compound; method; remark; optical dielectric constant; zero-frequency dielectric constant
a-SiO2-MgO-Al2O3 (36 mol% MgO and 16.3 mol% Al2O3, balance SiO2); r²SCAN+rVV10; a learned potential made the glass; 2.52; 6.66
a-Hf0.79Y0.21O1.68N0.15; r²SCAN+rVV10; a learned potential made the glass; 4.53; 21.8
amorphous Al79Zr21 oxynitride with 25% N; r²SCAN+rVV10; a learned potential made the glass; 3.77; 12.9
amorphous Ta2O5-doped HfO2 (17 mol% Ta2O5); r²SCAN+rVV10; a learned potential made the glass; 4.44; 20.3
a-SiO2-GeO2 (27 mol% GeO2, balance SiO2); r²SCAN+rVV10; "a learned potential made the glass; the cells have voids"; 2.22; 4.10
a-SnO2-SiO2-ZnO (27 mol% SiO2 and 7 mol% ZnO, balance SnO2); r²SCAN+rVV10; a learned potential made the glass; 3.64; 11.1
a-HfO2-La2O3-Al2O3-TiO2 (14.5 mol% La2O3, 13.3 mol% TiO2 and 6.7 mol% Al2O3, balance HfO2); r²SCAN+rVV10; a learned potential made the glass; 4.22; 20.6
amorphous Zr87Hf13 oxide; r²SCAN+rVV10; a learned potential made the glass; 4.78; 28.1
a-Ge48Se32S20; r²SCAN+rVV10; a learned potential made the glass; 10.6; 20.1
amorphous Si70Al30 oxynitride with 67% N; r²SCAN+rVV10; a learned potential made the glass; 3.56; 8.22
amorphous Si90Y10 oxynitride with 48% N; r²SCAN+rVV10; a learned potential made the glass; 3.18; 7.15
a-Se50Sb35Ge15; r²SCAN+rVV10; a learned potential made the glass; 12.6; 30.5
a-N0.5Si0.5 (mass density 3.029 g cm⁻³); r²SCAN+rVV10; a learned potential made the glass; 6.17; 11.4
amorphous Si54H34N12 at 2.168 g/cm³; r²SCAN+rVV10; a learned potential made the glass; 9.27; 11.7
amorphous As45Te29Se26; r²SCAN+rVV10; a learned potential made the glass; 13.1; 21.6
a-Zr0.9Al0.1O1.3N0.43; r²SCAN+rVV10; a learned potential made the glass; 5.48; 25.9